NaZnAlS$_3$ (Pmn2$_1$, #31) was studied in r2SCAN, where its cell volume (Z = 2) equals 252.2 Å³. Within PBEsol, TiNb$_6$In (Pm-3, #200) is found to have a cell volume (Z = 1) of 142.7 Å³ and a volume per atom of 17.83 Å³. Within r2SCAN, La$_8$Bi$_3$I$_8$ (P-3m1, #164) is found to have a cell volume of 807.1 Å³ and a number of atoms in the cell of 19. Within r²SCAN+U, InVCl$_2$F (P4/mmm, #123) is found to have a cell volume of 105.5 Å³, a number of atoms in the cell of 5 and a volume per atom of 21.10 Å³.